When Zr2S (Pnnm, No. 58) is calculated with r2SCAN+rVV10, the total magnetic moment per formula unit is 0.00 μB.
When Fe5Ni3 (Cmmm) is calculated with r2SCAN meta-GGA, the total magnetic moment per formula unit is 16.50 μB.
We ran r2SCAN meta-GGA on Mn2NbTi (Fm-3m, No. 225) and found that its total spin moment is 0.61 μB/formula unit.
We ran DFT (PBE) on pyrite CoS2 and found that its net magnetic moment is 0.91 μB/formula unit.
When Ni3Bi2S2 (C2/m) is calculated with r2SCAN meta-GGA, the magnetic moment per formula unit is 0.00 μB.
We ran r2SCAN meta-GGA on monoclinic Tm2C3N6 (remark: 4f moments left out) and found that its magnetic moment is 0.00 μB/formula unit.
We ran r2SCAN meta-GGA on Li2CuH2 (I4/mmm) and found that its net moment is 0.00 μB/formula unit.
We ran HSE06 hybrid DFT on CoCs2O3 (Cmcm, No. 63) and found that its magnetic moment per formula unit is 0.00 μB.
We ran DFT-LDA on Ac2HAsO2 (Imm2, No. 44) and found that its net moment per formula unit is 0.00 μB.
When SnRu2 (Pnma, No. 62) is calculated with r2SCANh, the magnetic moment is 0.00 μB per formula unit.
When Li3ThSnAs3 (R-3m) is calculated with HSEsol, the total magnetic moment is 0.00 μB/formula unit.
We ran r2SCAN meta-GGA on Sn9Cu8NiMg9 (P31m, No. 157) and found that its magnetic moment is 0.00 μB per formula unit.
When VFeCu2O4 (P-1, No. 2) is calculated with r2SCAN+U, the total spin moment is 0.00 μB/formula unit.
When BeOsV (Pnma, No. 62) is calculated with r2SCAN meta-GGA, the magnetic moment is 0.00 μB per formula unit.
When FeTe2O5 (Pna21) is calculated with r2SCAN+U, the total spin moment per formula unit is 0.00 μB.
When V2Bi2BaO9 (Cmc21, No. 36) is calculated with r2SCAN meta-GGA, the total magnetic moment per formula unit is 0.00 μB.
We ran DFT (PBE) on RbCrCl3 (P63/mmc) and found that its total magnetic moment per formula unit is 0.00 μB.
When PtNi3Mg3O8 (R-3m, No. 166) is calculated with r2SCAN+U, the net moment is 0.00 μB per formula unit.
When Li2Ge2O5 (Ccc2, No. 37) is calculated with HSE06 hybrid DFT, the net magnetic moment is 0.00 μB per formula unit.
When Fe2Mn4Si2B (Amm2, No. 38) is calculated with r2SCAN meta-GGA, the net magnetic moment is 16.51 μB per formula unit.
When CrAl2S4 (P-1) is calculated with HSE06 hybrid DFT, the magnetic moment per formula unit is 0.00 μB.
We ran r2SCAN+rVV10 on BeCuSeI (P-4m2, No. 115) and found that its total spin moment is 0.00 μB per formula unit.
We ran r2SCAN meta-GGA on Ti11SnO24 (P-31m) and found that its magnetic moment is 0.00 μB per formula unit.
We ran HSE06+D3 on C11H15BF2 (P-1) and found that its net magnetic moment per formula unit is 0.00 μB.